Simulation summary

Mo$_{2}$Al$_{3}$ in #139
functional: PET-OMAD-S (machine-learned potential)
bulk modulus: 144 GPa

K2NiHgH6 in Fm-3m
functional: r²SCAN+rVV10
bulk modulus: 23 GPa